First-principles data

crystal; space group; functional; result
RbAg3Ca4F12; Im-3; HSE06; calculated VBM–CBM gap 4.4 eV
Cr1 Fe4; Fmmm; r2SCAN; "450 nm reflectance 55 %; 550 nm reflectance 57 %; 633 nm reflectance 58 %; 650 nm reflectance 59 %"